Computed values

Zr8O3N2 (C2/m, #12) was studied in r2SCAN, where its elastic shear modulus equals 103 GPa and its Young's modulus equals 260 GPa.

Within r2SCAN, CaAl3Si (I4mm, #107) is found to have an elastic shear modulus of 19.6 GPa, a Young's modulus of 53.3 GPa, a lateral contraction ratio ν of 0.36, a ρ of 2.47 g/cm3, a K of 60.5 GPa and an AU of 1.1.